Calculated properties

formula; symmetry; case; method; remark; result
w-AlN; -; V_N-S_N complex; HSE; S_N–v_N(+4) may not be converged; net spin moment (charge +4) 0 μB
ZnGaInO₄; P2/m; V_In-Ga_Zn complex, long-range-ordered alloy; HSE; "the host may rearrange around Ga_Zn–v_In(+1); Ga_Zn–v_In can rearrange into a lower defect"; net spin moment (charge +1) 1 μB
rutile SnO₂; P4₂/mnm; V_Sn-Ta_Sn complex; HSE; "Ta_Sn–v_Sn(+1) can rearrange into a lower defect; the host may rearrange around Ta_Sn–v_Sn(+1); Ta_Sn–v_Sn can rearrange into a lower defect"; net spin moment (charge +1) 0 μB
ordered Hf₀.₅Zr₀.₅O₂; Pc; Oᵢ-F_O complex, long-range-ordered alloy; HSE; the host may rearrange around F_O–O_i(-3); net spin moment (charge -3) 0 μB
beta-Si3N4; P63/m; P on Si's site next to Si on N's site; HSE; "P_Si–Si_N(-1) can rearrange into a lower defect; P_Si–Si_N can rearrange into a lower defect"; net spin moment (charge -1) 1 μB
wurtzite GaN; P63mc; B on Ga's site next to interstitial N; HSE; -; "net spin moment (charge +3) 0 μB; net spin moment (charge +2) 1 μB; net spin moment (charge +1) 2 μB; net spin moment (charge 0) 1 μB; net spin moment (charge -1) 0 μB"
α-quartz SiO2; P3221; C on Si's site next to interstitial F; HSE; "C_Si–F_i(0) can rearrange into a lower defect; C_Si–F_i can rearrange into a lower defect"; net spin moment (charge 0) 1 μB